{"formula": "NiSnPd3Al", "sg": "P-6m2", "xc": "PET-OMat-S (machine-learned potential)", "conventional cell volume (6 atoms) [Å³]": 92.38, "volume per atom [Å³]": 15.40}
{"formula": "calcium selenate", "sg": "P3_121", "xc": "DFT-r2SCAN", "unit cell volume (Z = 3) [Å³]": 246.2}
{"formula": "Cu2InGaS4", "sg": "I-4", "xc": "r2SCAN+D3(BJ)-ATM", "unit cell volume [Å³]": 314.4, "number of formula units Z": 2}
{"formula": "Pd7In5", "sg": "C2/m", "xc": "DFT-r2SCAN", "unit-cell volume [Å³]": 407.8, "number of atoms in the cell": 24, "volume per atom [Å³]": 16.99}
{"formula": "YAu", "sg": "P6_3/mmc", "xc": "DFT-PBEsol", "volume of the unit cell [Å³]": 100.6, "number of atoms in the cell": 4, "volume per atom [Å³]": 25.14}
{"formula": "RuBr2F2", "sg": "Cmmm", "xc": "r2SCAN+rVV10", "conventional cell volume [Å³]": 194.7, "number of formula units Z": 2}
{"formula": "In2Ga3N4Sb", "sg": "R3m", "xc": "DFT-PBEsol", "cell volume (hexagonal axes, Z = 3) [Å³]": 478.9}
{"formula": "PtNi3Si4", "sg": "Pm", "xc": "PET-MAD-S 1.6 (machine-learned potential)", "unit cell volume (Z = 1) [Å³]": 102.0}
{"formula": "Na4Tl4As3P", "sg": "P1", "xc": "DFT-PBEsol", "unit cell volume [Å³]": 329.4, "number of formula units Z": 1, "volume per atom [Å³]": 27.45}
{"formula": "arsenic mononitride", "sg": "Cmc2_1", "xc": "DFT (LDA)", "cell volume V (Z = 4) [Å³]": 108.1}
{"formula": "AuAg3In", "sg": "Cm", "xc": "DFT-PBE", "volume of the unit cell [Å³]": 192.7, "number of formula units Z": 2}
{"formula": "KLiF2", "sg": "I-42d", "xc": "r2SCAN0", "volume of the unit cell [Å³]": 217.3, "number of formula units Z": 4}